Calculated properties

BEEF-vdW predicts that Ti$_{4}$NbMo$_{3}$C$_{4}$ (R3m, rhombohedral) has a unit cell volume (hexagonal axes) of 467.8 Å³ and a number of atoms in the cell of 36.

r2SCAN meta-GGA gives OsRh4 (C2/m) a conventional cell volume (Z = 2) of 137.9 Å³.

PET-OMat-S (machine-learned potential) predicts that CuAu-I ordered InGaAs$_{2}$ (P$\bar{4}$m2, tetragonal) has a volume of the unit cell of 106.7 Å³ and a number of formula units Z of 1.

HSE12s+SOC gives HfV2N (P4/nmm) a cell volume V (Z = 2) of 100.6 Å³.

r²SCAN+rVV10 predicts that SrLaTeSe (R3m) has a volume of the unit cell (hexagonal axes) of 382.8 Å³ and a number of formula units Z of 3.

GGA-PBEsol predicts that LiTaO$_{3}$ (C2/m, monoclinic) has a volume of the conventional unit cell (20 atoms) of 237.8 Å³ and a volume per atom of 11.89 Å³.

r2SCAN meta-GGA gives Na$_{4}$Fe$_{3}$NiAs$_{4}$ (P$\bar{4}$2m, tetragonal) a conventional cell volume (Z = 1) of 221.5 Å³.

PBEsol+D3(BJ) gives CdI2-type SiS$_{2}$ a volume of the conventional unit cell (Z = 1) of 50.58 Å³.